DFT results

According to HSEsol, orthorhombic Mg₂BeN₂ in #72 has a total magnetic moment of 0.00 μB per formula unit.
At the r2SCAN level, CsAlO2 in Cmce shows a net magnetic moment of 0.00 μB/formula unit.
At the r2SCAN+rVV10 level, trigonal PdPtTe₂ in #164 shows a total magnetic moment of 0.00 μB per formula unit.
At the HSEsol level, BaAu2SnS4 in I222 shows a net moment of 0.00 μB/formula unit.
At the r2SCAN level, orthorhombic Ba₂TaSb₃ in #62 shows a magnetic moment per formula unit of 0.00 μB.
At the PBE level, hexagonal KNi₃Sn₅ in #191 shows a total spin moment of 0.00 μB/formula unit.
According to LDA, orthorhombic TaIr₂ in #62 has a magnetic moment of 0.00 μB per formula unit.
According to r2SCAN+U, NiMn3Am4O12 in P-1 has a net magnetic moment of 10.99 μB/formula unit.
According to r2SCAN, SrCdO2 in R-3m has a magnetic moment of 0.00 μB/formula unit.
According to r2SCAN+rVV10, La3YSb2 in P-4m2 has a net magnetic moment of 0.47 μB/formula unit.
According to r2SCAN, cubic Sc₂PtIn in #225 has a total spin moment per formula unit of 0.00 μB.
According to r2SCAN+rVV10, hexagonal W₃Si₆C₆N₁₄ in #189 has a total magnetic moment of 0.00 μB per formula unit.
According to r2SCAN, tetragonal Mn₆Ga₆AlSi₅ in #99 (remark: the magnetic order is undecided) has a magnetic moment per formula unit of 0.31 μB.
According to PBE, tetragonal RbAuF₄ in #140 has a magnetic moment of 0.00 μB per formula unit.
According to r2SCAN, hexagonal NbBeB in #187 has a total magnetic moment of 0.00 μB per formula unit.
According to r2SCAN+U+rVV10, monoclinic NaCaMnCl₅ in #15 has a total magnetic moment of 0.00 μB/formula unit.
According to r2SCAN, tetragonal MnFePt in #107 has a magnetic moment per formula unit of 0.00 μB.
According to PBEsol, orthorhombic NaLiCr₂F₈ in #71 (remark: another spin order may be lower) has a net moment per formula unit of 6.0 μB.
At the r2SCAN level, orthorhombic IrPdO₄ in #65 (remark: another spin order may be lower) shows a magnetic moment of 1.21 μB/formula unit.
At the PBE level, trigonal Mn₉Cu₃CN₂ in #164 (remark: another spin order may be lower) shows a total magnetic moment of 17.46 μB/formula unit.
According to r2SCAN, rhombohedral Ba₂La₂MgIr₂O₁₂ in #148 (remark: the magnetic order is undecided) has a total magnetic moment per formula unit of 0.00 μB.
According to r2SCAN, MgGeF6 in R-3 has a magnetic moment of 0.00 μB per formula unit.
At the HSE06 level, triclinic CuTiO₃ in #2 shows a magnetic moment of 0.00 μB/formula unit.
According to r2SCANh, triclinic CaMg₇Zn₂₄O₃₂ in #1 has a total magnetic moment of 0.00 μB/formula unit.